First-principles data

LDA predicts that C6BrCl2N3O6 (space group C2) (at 1.5 GPa) (remark: doubtful) has a conduction-band effective mass of 5.91 mₑ.

r2SCAN+rVV10 gives CuN3 (space group I4_1/amd) a conduction-band effective mass of 0.45 mₑ.

r2SCAN+U predicts that Ra3Mn2O8 (space group R-3m) has a conduction-band effective mass of 3.20 mₑ.

r2SCAN gives CoScTe (space group F-43m) a conduction-band effective mass of 1.00 mₑ.

r2SCAN predicts that Rb2Ni2PtS4 (space group Fmmm) has a conduction-band effective mass of 1.70 mₑ.

r2SCAN+rVV10 predicts that PdS2Cl6 (space group P-1) has a conduction-band effective mass of 1.90 mₑ.

r2SCAN predicts that LaCuW2O8 (space group P-1) has a conduction-band effective mass of 1.80 mₑ.

r2SCAN gives AlOF (space group P4_12_12) a conduction-band effective mass of 0.46 mₑ.

r2SCAN+rVV10 gives MgCdBr4 (space group R-3m) a conduction-band effective mass of 0.37 mₑ.

r2SCAN predicts that Cs2CaMn2Te4 (space group C2/m) (+0.8% biaxial strain in the (010) plane) (remark: doubtful) has a conduction-band effective mass of 3.33 mₑ.

r2SCAN predicts that GdFeON (space group Pca2_1) has a conduction-band effective mass of 2.20 mₑ.

PBEsol gives CuAlC4N4 (space group P-43m) a conduction-band effective mass of 2.69 mₑ.

PBEsol gives Sc2AlGaN4 (space group Pm) (3 + 3 superlattice) a conduction-band effective mass of 0.34 mₑ.

WC gives Na2InGaTe4 (space group I-4) a conduction-band effective mass of 0.19 mₑ.

mBEEF gives Ag2AlBSe4 (space group I-4) a conduction-band effective mass of 0.17 mₑ.

MGGAC gives rhombohedral S (space group R-3) (+2.25% biaxial strain in the (0001) plane, other dimensions held) (remark: doubtful) a conduction-band effective mass of 1.54 mₑ.

r2SCAN gives cubic Li3Bi a conduction-band effective mass of 0.34 mₑ.

r2SCAN+rVV10 gives GeO (space group I4/m) a conduction-band effective mass of 0.88 mₑ.

r2SCAN+U predicts that NiSnTeO6 (space group P-31c) has a conduction-band effective mass of 0.27 mₑ.

PBEsol+D3 gives Sr2BiSbO6 (space group R-3) (at 4 GPa) a conduction-band effective mass of 0.47 mₑ.

r2SCAN predicts that TlSeO4 (space group R32) has a conduction-band effective mass of 0.77 mₑ.

optB86b-vdW predicts that Ge6STe5 (space group P-3m1) (remark: doubtful: the gap is so narrow that the bands may be inverted) has a conduction-band effective mass of 0.04 mₑ.

PBEsol+U gives PbNb2O6 (space group C2/m) a conduction-band effective mass of 0.90 mₑ.

r2SCAN, without spin-orbit coupling, over all directions predicts that MgGa2SnN4 (space group I-42m) has a conduction-band effective mass of 0.17 mₑ.